First-principles data

With r2SCAN, we obtain for Sr2CaZn3Sn4 (space group P-4m2, No. 115) a reflectance (450 nm) of 55 %, a reflectance (550 nm) of 49 %, a reflectance (633 nm) of 54 % and a reflectance (650 nm) of 55 %.

With r2SCAN, we obtain for a vacancy–As defect pair (V_Si–As_Si) in 4H-SiC (remark: As_Si–v_Si(0) can rearrange into a lower defect; As_Si–v_Si can rearrange into a lower defect) a transition level above valence band (0/-1) of 1.48 eV.